Computed values

According to GGA-PBEsol, tetragonal Rh$_{3}$Cu$_{4}$(110) (I4/mmm) (5.7 Å thick layer) has a DOS near E$_{F}$ (about ±0.2 eV) of 1.463 states/eV per atom. At the r²SCAN level, rhombohedral CoNiCu$_{2}$(11$\bar{2}$0) (R3m) (6.2 Å thick layer) shows a DOS near E$_{F}$ (about ±0.2 eV) of 0.628 states/eV per atom, a spin polarization near the Fermi level of -51.05 % and a largest on-site spin moment of 2.137 μ_B. At the HSE level, the (11-20) surface of Au3Sb2 (P-3m1) (9.9 Å film) (remark: doubtful) shows a DOS near E$_{F}$ (about ±0.2 eV) of 0.377 states/eV per atom. According to AM05, A15 Cr$_{3}$Si ((001) in-plane biaxial strain of +1%) has a DOS near E$_{F}$ (about ±0.2 eV) of 0.693 states/eV per atom, an E(ε) − E(0) of 3.715 meV per atom and an average in-plane normal stress (+ tensile, − compressive) of 5.536 GPa. According to PBEsol+SOC, tetragonal CoNi$_{7}$Si$_{2}$ (I4/mmm) (remark: not the ground state; doubtful) has a DOS near E$_{F}$ (about ±0.2 eV) of 0.878 states/eV per atom. According to HSE, β′-TaRu ((100) in-plane biaxial strain of -0.5%) has a DOS near E$_{F}$ (about ±0.2 eV) of 0.651 states/eV per atom and an average v$_{F}$ of 7.750 10⁵ m/s. At the GGA-PBEsol level, α-WP$_{2}$ ((100) in-plane biaxial strain of +3%) shows a DOS near E$_{F}$ (about ±0.2 eV) of 0.278 states/eV per atom, an E(ε) − E(0) of 30.61 meV per atom and an average in-plane normal stress (+ tensile, − compressive) of 10.82 GPa. At the r²SCAN level, tetragonal HfTa$_{4}$C$_{5}$(110) (I4/mmm) (8.9 Å thick layer) shows a DOS near E$_{F}$ (about ±0.2 eV) of 0.246 states/eV per atom. According to HSE, rhombohedral Hf$_{2}$CS (R$\bar{3}$m) (using the Hf$_{2}$CSe cell parameters) has a DOS near E$_{F}$ (about ±0.2 eV) of 0.267 states/eV per atom and an average v$_{F}$ of 4.029 10⁵ m/s. At the r²SCAN level, a (100) film of Ir2CoZn (about 9 Å thick, with Ni for the outermost Co) (remark: doubtful) shows a DOS near E$_{F}$ (about ±0.2 eV) of 0.789 states/eV per atom, a spin polarization near the Fermi level of -6.36 % and a largest on-site spin moment of 1.805 μ_B. According to GGA-PBEsol, tetragonal MnCuAl (P4/nmm) has a DOS near E$_{F}$ (about ±0.2 eV) of 0.628 states/eV per atom, a VRH shear modulus G of 88.97 GPa, an E$_{VRH}$ of 228.9 GPa, an elastic constant C$_{11}$ of 277.3 GPa, an elastic constant C$_{12}$ of 130.1 GPa and an elastic constant C$_{13}$ of 153.9 GPa. According to optB86b-vdW, tetragonal Ti$_{4}$VIn$_{3}$ (I4/mmm) has a DOS near E$_{F}$ (about ±0.2 eV) of 0.645 states/eV per atom.